Calculated properties

| formula | symmetry | system | functional | result |
|---|---|---|---|---|
| CsCl-type SmRh (110)/rhombohedral MoB2 (10-14) | - | - | r²SCAN+rVV10 | separation work 3.12 J m-2; closest atomic contact across the interface 2.07 angstrom; contact potential difference Φ(SmRh) − Φ(MoB2) -1.35 eV |
| orthorhombic La1 Sb1 Si1 Sn1 | Pmmm, #47 | - | DFT-PBEsol | atomic volume 24.3 Å³/atom |
| tetragonal Ge1 Hf1 Zr2 | P42/n, #86 | (3 1 0)-oriented surface | DFT-PBEsol | work function 3.58 eV |
| Bi2GeS | I-42d | - | PET-MAD-S 1.6 (machine-learned potential) | atomic volume 33.8 Å³/atom |